Computed values

With r2SCAN, we obtain for KOs2O6 in Fd-3m an average net Bader charge per K atom of 0.92 e, an average net Bader charge per Os atom of 2.52 e and an average net Bader charge per O atom of -0.99 e.

Calculations on Y2IrAl8 in P4/mmm with r2SCAN yield an average net Bader charge per Y atom of 1.30 e, an average net Bader charge per Ir atom of -5.16 e and an average net Bader charge per Al atom of 0.32 e.

Calculations on La3Au2Si3 in Cmcm with r2SCAN yield an average net Bader charge per La atom of 1.54 e, an average net Bader charge per Au atom of -1.32 e and an average net Bader charge per Si atom of -0.66 e.

With r2SCAN+rVV10, we obtain for Sr4GeS5 in I4 an average net Bader charge per Sr atom of 1.52 e, an average net Bader charge per Ge atom of 0.86 e and an average net Bader charge per S atom of -1.39 e.

With r2SCAN, we obtain for Ca2Ir5B4 in Fmmm an average net Bader charge per Ca atom of 1.44 e, an average net Bader charge per Ir atom of -0.63 e and an average net Bader charge per B atom of 0.07 e.

Calculations on Hf10Ge7 in P-31m with r2SCAN yield an average net Bader charge per Hf atom of 1.22 e and an average net Bader charge per Ge atom of -1.74 e.

Calculations on Y2Rh2Ag in P4/mbm with r2SCAN yield an average net Bader charge per Y atom of 1.66 e, an average net Bader charge per Rh atom of -1.37 e and an average net Bader charge per Ag atom of -0.59 e.

Calculations on Cs3Mo2Cl9 in P63/mmc with r2SCAN+U+rVV10 yield an average net Bader charge per Cs atom of 0.88 e, an average net Bader charge per Mo atom of 1.70 e and an average net Bader charge per Cl atom of -0.67 e.

Calculations on TlGaCr2O8 in P-3m1 with r2SCAN yield an average net Bader charge per Tl atom of 0.93 e, an average net Bader charge per Ga atom of 2.13 e, an average net Bader charge per Cr atom of 2.22 e and an average net Bader charge per O atom of -0.94 e.

With r2SCAN, we obtain for Zr4AlC2 in Cmcm an average net Bader charge per Zr atom of 1.45 e, an average net Bader charge per Al atom of -1.46 e and an average net Bader charge per C atom of -2.17 e.

Calculations on Sr2InAlO5 in Cmc2_1 with r2SCAN yield an average net Bader charge per Sr atom of 1.60 e, an average net Bader charge per In atom of 1.85 e, an average net Bader charge per Al atom of 2.54 e and an average net Bader charge per O atom of -1.52 e.

Calculations on Cs2Zn3I8 in Cm with r2SCAN+rVV10 yield an average net Bader charge per Cs atom of 0.84 e, an average net Bader charge per Zn atom of 0.80 e and an average net Bader charge per I atom of -0.51 e.

With r2SCAN, we obtain for Er2Fe3Si5 in P4/mnc an average net Bader charge per Er atom of 1.54 e, an average net Bader charge per Fe atom of -0.43 e and an average net Bader charge per Si atom of -0.36 e.

Calculations on CsAcTiO4 in P2_1/m with r2SCAN yield an average net Bader charge per Cs atom of 0.87 e, an average net Bader charge per Ac atom of 2.28 e, an average net Bader charge per Ti atom of 2.14 e and an average net Bader charge per O atom of -1.32 e.

With r2SCAN, we obtain for Sc4RuZnGa2 in R-3m an average net Bader charge per Sc atom of 1.46 e, an average net Bader charge per Ru atom of -1.95 e, an average net Bader charge per Zn atom of -1.16 e and an average net Bader charge per Ga atom of -1.36 e.

Calculations on La2Zn3In in Fmmm with r2SCAN yield an average net Bader charge per La atom of 1.39 e, an average net Bader charge per Zn atom of -0.61 e and an average net Bader charge per In atom of -0.95 e.

With r2SCAN, we obtain for Sr3Ni3Zn in Cmcm an average net Bader charge per Sr atom of 1.18 e, an average net Bader charge per Ni atom of -1.03 e and an average net Bader charge per Zn atom of -0.45 e.

With r2SCAN, we obtain for MgTaPt6 in P4/mmm an average net Bader charge per Mg atom of 1.65 e, an average net Bader charge per Ta atom of 1.89 e and an average net Bader charge per Pt atom of -0.59 e.

With r2SCAN+U, we obtain for LiTlUBr6 in P-31c an average net Bader charge per Li atom of 0.92 e, an average net Bader charge per Tl atom of 0.75 e, an average net Bader charge per U atom of 2.27 e and an average net Bader charge per Br atom of -0.66 e.

With r2SCAN+rVV10, we obtain for Al2S2IBr in Cm an average net Bader charge per Al atom of 2.32 e, an average net Bader charge per S atom of -1.57 e, an average net Bader charge per I atom of -0.71 e and an average net Bader charge per Br atom of -0.79 e.

With r2SCAN+rVV10, we obtain for C16H12Cl2CoN8 in P-1 an average net Bader charge per Co atom of 1.44 e, an average net Bader charge per C atom of 0.59 e, an average net Bader charge per N atom of -1.42 e, an average net Bader charge per H atom of 0.09 e and an average net Bader charge per Cl atom of -0.29 e.

Calculations on Pt2Zn4GaAl in P-6m2 with r2SCAN yield an average net Bader charge per Pt atom of -2.02 e, an average net Bader charge per Zn atom of 0.39 e, an average net Bader charge per Ga atom of 0.55 e and an average net Bader charge per Al atom of 1.92 e.

Calculations on Sc4Pd5Zn in P4/mmm with r2SCAN yield an average net Bader charge per Sc atom of 1.60 e, an average net Bader charge per Pd atom of -1.35 e and an average net Bader charge per Zn atom of 0.32 e.

Calculations on Sc6Ir5Sn in Immm with r2SCAN yield an average net Bader charge per Sc atom of 1.61 e, an average net Bader charge per Ir atom of -1.79 e and an average net Bader charge per Sn atom of -0.71 e.